DFT results

[r2SCAN] monoclinic Zn₂RhF₈ [C2/m]: unit cell volume (22 atoms) = 263.1 Å³, volume per atom = 11.96 Å³
[r2SCAN] NiB [I41/amd]: volume of the unit cell = 126.6 Å³, number of formula units Z = 8, volume per atom = 7.910 Å³
[rev-vdW-DF2] PbFCl-type strontium fluorobromide: cell volume V = 129.9 Å³, number of formula units Z = 2
[LDA] rhombohedral LaAgO₂ [R-3m]: conventional cell volume (hexagonal axes, 12 atoms) = 224.6 Å³
[r2SCAN] tetragonal Cs₂AgCuBr₅Cl [I4mm]: volume of the unit cell (Z = 2) = 625.7 Å³
[PBE] orthorhombic Tm₂Y₂Fe₁₃B₄ [Cmmm]: unit cell volume = 588.8 Å³, number of atoms in the cell = 42
[MACE-MPA-0 (machine-learned potential)] hexagonal MnIn₂TiO₆ [P-6m2]: cell volume V = 126.1 Å³, number of formula units Z = 1
[LDA] hexagonal VNbS₄ [P-6m2] (remark: doubtful): conventional cell volume (6 atoms) = 102.9 Å³
[r2SCAN] tetragonal Ca₂Ni₄CuGe₃ [P-4m2]: unit cell volume (10 atoms) = 158.3 Å³
[SevenNet-0 (machine-learned potential)] monoclinic Ga₃In₂P₄Sb [Cm]: volume of the unit cell = 489.3 Å³, number of formula units Z = 2
[r2SCAN] cubic Ga₄As₃N [P-43m]: unit cell volume = 155.2 Å³, number of atoms in the cell = 8
[PBE+D3] monoclinic SrHI₃O₉ [P2₁/c]: unit cell volume (Z = 4) = 838.9 Å³
[PBEsol] rhombohedral Ti₂Pt₂GeSi [R3m]: volume of the conventional unit cell (hexagonal axes, 18 atoms) = 304.8 Å³
[r2SCAN+U+rVV10] Cu(OH)Cl [P21/c]: conventional cell volume (Z = 4) = 201.0 Å³
[r2SCAN] cubic K₈OBr₆ [Fm-3m]: cell volume = 2226 Å³, number of atoms in the cell = 60
[HSE06] monoclinic Ag₄AlGaB₂S₈ [C2]: unit cell volume = 599.7 Å³, number of formula units Z = 2
[rSCAN] orthorhombic SnHfO₄ [Cmmm]: unit-cell volume = 147.5 Å³, number of formula units Z = 2, volume per atom = 12.29 Å³
[PET-MAD-S 1.6+D3(BJ) (machine-learned potential)] trigonal Cu₂TiF₆ [P-31m]: unit cell volume (9 atoms) = 105.3 Å³
[LDA] rhombohedral Cu₃Zn [R-3m]: volume of the unit cell (hexagonal axes) = 137.4 Å³, number of formula units Z = 3
[MACE-MPA-0 (machine-learned potential)] rhombohedral MgScAlHfO₆ [R3]: unit cell volume (hexagonal axes, 30 atoms) = 330.8 Å³
[r2SCAN] cubic Zn₃MnS₄ [P-43m]: cell volume = 161.0 Å³, number of formula units Z = 1
[GAM] TiNbCu4Al2 [Pmm2]: unit cell volume (8 atoms) = 115.6 Å³
[HSE06+D3] NdTiTe3 [Cmcm]: volume of the unit cell (20 atoms) = 544.4 Å³
[r2SCAN] monoclinic Ca₂Mn₂Rh₂As₃P [C2]: unit cell volume = 340.0 Å³, number of formula units Z = 2
[r2SCAN] monoclinic Zr₂TiNiPd₃As₄ [Pm]: cell volume = 189.8 Å³, number of atoms in the cell = 11
[r2SCAN0] defect chalcopyrite cadmium indium telluride: volume of the unit cell = 502.9 Å³, number of formula units Z = 2
[PET-OMAD-S+D3(BJ) (machine-learned potential)] rhombohedral InGa₂Al₃P₆ [R3]: volume of the conventional unit cell (hexagonal axes, Z = 3) = 738.9 Å³
[r2SCAN] tetragonal Mn₃NiAs [P-4m2]: cell volume V = 92.70 Å³, number of atoms in the cell = 5, volume per atom = 18.54 Å³
[r2SCAN] tetragonal FeNi₂PtN [P4/mmm]: cell volume V = 55.10 Å³, number of atoms in the cell = 5
[LDA] rhombohedral HgGeSbBi [R3m]: volume of the conventional unit cell (hexagonal axes, Z = 3) = 389.3 Å³
[r2SCAN] WCoNiRu [Pmmm]: cell volume = 50.16 Å³, number of formula units Z = 1
[PBE] trigonal InVCSn [P3m1]: volume of the unit cell (4 atoms) = 80.61 Å³